First-principles data

Crystal	Space group	Method	Remark	Result
Ag$_{5}$SbS$_{4}$	Cmc2$_{1}$	PBEsol	-	conventional cell volume 791.2 Å³; number of formula units Z 4
AgInS2	Aem2	PBE	doubtful: it relaxed to a cell whose proportions differ from the given one's by over 8%	conventional cell volume 813.4 Å³; number of formula units Z 8
Y$_{2}$ZnGeO$_{6}$	R3	r2SCAN	-	conventional cell volume (hexagonal axes, 30 atoms) 340.9 Å³; volume per atom 11.36 Å³
Ca$_{4}$Ge$_{3}$O$_{10}$	Cmce	r2SCANh	-	conventional cell volume 792.2 Å³; number of atoms in the cell 68